* rhombohedral MgTi3Ir4 (R-3m): DFT (r2SCAN) number of electrons in occupied 3d states per Ti atom 2.8, titanium 3d band centre (filled states only, Fermi level at zero) -3.42 eV, number of electrons in occupied 5d states per Ir atom 8.1, iridium 5d band centre (filled states only, Fermi level at zero) -3.86 eV